Calculated properties

| Crystal | Symmetry | Theory | Remark | Result |
|---|---|---|---|---|
| MnCr | P4/nmm, #129 | BEEF-vdW | - | volume per atom 11 Å³ per atom |
| AuSn(10-11) [P6_3/mmc]/Ag2GeS3(100) [Cmc2_1] | - | r2SCAN+rVV10 | this method failed a lab check: work of separation | work of separation W_sep 0.730 J/m2 |